| crystal | symmetry | case | method | remark | result |
|---|---|---|---|---|---|
| Mg2Pt5In | Pbam | - | r²SCAN | - | magnitude of CQ(In) 109 MHz; highest pure quadrupole resonance frequency of indium 16.8 MHz |
| ZnInPS | R3m | - | r²SCAN | - | E above hull 67 meV per atom; cohesive energy per atom 3.17 eV/atom; D_calc 4.40 g cm⁻³ |
| CaMn2O4 | Pbcm | - | r²SCAN | without LO-TO splitting | ω_max(Γ) 722 cm-1 |
| Cs2Sn2As2Se | C2/m | - | r2SCAN+rVV10 | - | N(EF) with SOC 0.24 per eV per atom |
| Gd2ZrO5 (100) | Cmcm | - | r²SCAN | - | surface energy per unit area 0.87 J/m^2 |
| NbVMoFe | F-43m | - | r²SCAN | - | L* (CIELAB colour) 81; color coordinate a* 2; b* value 1; chroma (C*ab) 2 |
| BaTiSe3 | C222_1 | - | r2SCAN+rVV10 | - | R at λ = 450 nm 30 %; R at λ = 550 nm 33 %; R at λ = 633 nm 37 %; R at λ = 650 nm 37 % |
| Sr0.5Pb0.5Sn0.75Ti0.25O3/La0.5Bi0.5In0.5Lu0.5O3 heterostructure on a (001) Sr0.5Pb0.5Sn0.75Ti0.25O3 substrate | - | - | a dielectric-dependent hybrid + SOC | - | valence band step from the second layer to the first layer -0.251 eV; calculated energy gap of the first layer 3.965 eV; calculated energy gap of the second layer 4.126 eV |
| half-Heusler DyPtSb | - | - | r²SCAN | - | average net Bader charge per Dy atom 1.66 e; average net Bader charge per Pt atom -1.43 e; average net Bader charge per Sb atom -0.23 e |
| InNH5OF4 | P-1 | neutral F vacancy (site 4 of 4), 24-atom cell | HSE | - | calculated largest Eg near the Fermi energy 4.116 eV; calculated ε(lowest unoccupied) − ε(highest occupied) 1.178 eV; net spin magnetisation per cell 1 μ_B; largest atomic spin magnetic moment 0.421 μ_B |
| glassy O-Si (33.3 at.% Si, balance O) | - | substitutional boron impurity at the silicon site, site-averaged, EF at the VBM, referenced to α-rhombohedral B and elemental Si | r²SCAN | the same calculation in HSE06 failed its lab check; a learned potential made the glass | defect formation enthalpy in charge state 0 4.37 eV; defect formation enthalpy in charge state -1 5.94 eV |
| CsPt4O8 | R-3m | - | r²SCAN | - | electron occupation of the 5p subshell per cesium atom 6.0; mean energy of the filled cesium 5p states measured from the Fermi level -9.28 eV; electron occupation of the 5d subshell per platinum atom 7.8; mean energy of the filled platinum 5d states measured from the Fermi level -5.23 eV; electron occupation of the 2p subshell per oxygen atom 4.8; mean energy of the filled oxygen 2p states measured from the Fermi level -5.98 eV |
| ZnMn2TiO6 | R3 | +1.5% biaxial strain in the (0001) plane, other dimensions held | HSE | - | hole conductivity effective mass (directional harmonic mean) 2.786 m0; largest atomic spin magnetic moment 4.357 μ_B; total energy per atom referenced to zero strain 6.680 meV per atom; direction-averaged in-plane stress σip (positive for tension) 6.780 GPa |
| BiSe2 | C2/m | substitutional oxygen impurity at the selenium site, 4i, frac. coords. 0.35 0 0.39, growth conditions minimizing the defect's E_form | r2SCAN+rVV10 with HSE06 band edges | - | formation energy with the Fermi level at midgap 0.69 eV |
| NbSeI | R3m | - | r2SCAN+rVV10 | - | formation enthalpy -0.91 eV/atom |
| Ta8Ir | I4/mmm | - | GGA-PBEsol | - | phonon-limited resistivity along the most conductive direction at 300 K, including spin-orbit coupling 13.58 μΩ cm; electrical resistivity anisotropy ratio (max/min) including spin-orbit coupling 2.31; Ziman electron-phonon resistivity at 77 K with SOC 3.84 μΩ cm; phonon-limited temperature coefficient of resistivity α (300 K, SOC included) 0.353 % per K; Drude electron collision time at 300 K with spin-orbit effects included 8.3 fs; unscreened plasma energy ħω_p (PBEsol, spin-orbit interaction included) 5.20 eV |
| Ba3CaSn3 | Cmcm | - | r²SCAN | - | electric field gradient Vzz at Ca 6.62 ×10²¹ V/m²; asymmetry parameter of the electric field gradient at Ca 0.04; magnitude of CQ(Ca) 6.53 MHz; highest pure quadrupole resonance frequency of calcium 1.40 MHz |
| In7SbSe20 (10-1) | Cm | - | r2SCAN+rVV10 | - | surface energy per unit area 0.15 J/m^2 |
| Cu2GaAlTe2S2 | C2 | - | HSE | - | calculated electronic band gap 1.56 eV |
| Hf2MoGa | P4/mmm | - | r²SCAN | - | electron occupation of the 4p subshell per gallium atom 2.5; mean energy of the filled gallium 4p states measured from the Fermi level -2.53 eV |
| NbFeSb | F-43m | - | optB86b-vdW | - | K0 175 GPa |
| RbCu3Se2 | P-3m1 | - | r2SCAN+rVV10 shifted to the HSE06 gap | - | calculated excess of the optical onset over the energy gap 0.27 eV; threshold energy for direct absorption of 10 per micrometer 2.60 eV; direct absorption coefficient at 589 nm 0.00 per μm; η_max of an ideal 0.5 μm thick solar cell (direct transitions only) 10.0 % |
| TiMo3Fe8 | P3m1 | - | r²SCAN | - | nearest-neighbour spacing d(Fe–Fe) 2.37 Å; NN Mo–Fe separation 2.75 Å; NN Ti–Fe separation 2.79 Å |
| Zr2Pd | I4/mcm | - | r2SCAN+rVV10 | - | formation enthalpy -0.47 eV/atom |